DFT results

Sc4CS3 [Cmmm]
functional: DFT (r2SCAN)
nearest neighbours (Sc–C): 2.31 Å
nearest neighbours (Sc–S): 2.56 Å